DFT results

1. monoclinic LaSc<sub>3</sub>S<sub>6</sub> in P2<sub>1</sub>/m, conduction-band electrons: r2SCAN + spin-orbit coupling (remark: The undoped crystal's own electrons and holes change the coefficient by 10 μV/K or more up to 10¹⁸ per cm³ at 900 K, and the second set's often at heavier doping and lower temperature too. Those values hang on the gap, and on giving electrons and holes the same relaxation time. r2SCAN usually makes a gap too narrow. HSE06 gives these bands a gap of 1.45 eV) Seebeck coefficient (1e+18 cm⁻³ doping, 300 K) -476 μV K⁻¹, Seebeck coefficient (1e+19 cm⁻³ doping, 300 K) -281 μV K⁻¹, Seebeck coefficient (1e+20 cm⁻³ doping, 300 K) -110 μV K⁻¹, Seebeck coefficient (1e+21 cm⁻³ doping, 300 K) -16 μV K⁻¹
2. CaSiP2 in I-42d: a learned potential, harmonic, on a structure that the potential relaxed and DFT didn't wavenumber of the lowest-lying q = 0 optical phonon computed with an ML potential (negative for an unstable mode) 76 cm^-1, ω<sub>max</sub>(Γ) (MLIP, no LO-TO splitting) 521 cm^-1, lowest cell-doubling zone-boundary phonon frequency (MLIP, imaginary modes shown as negative) -74 cm^-1, largest imaginary phonon frequency from a machine-learning potential (given as negative, 0 if none) -74 cm^-1, maximum phonon frequency (machine-learning potential) 558 cm^-1
3. Au(111) on Nb2O5(110) (B-type pentoxide structure): r2SCAN+rVV10 with HSE06 band edges n-type Schottky barrier 1.87 eV
4. monoclinic Sc<sub>3</sub>ZrIr in C2/m: r2SCAN meta-GGA average atomic basin volume of scandium from Bader analysis 13.8 Å^3, average atomic basin volume of zirconium from Bader analysis 31.9 Å^3, average atomic basin volume of iridium from Bader analysis 31.5 Å^3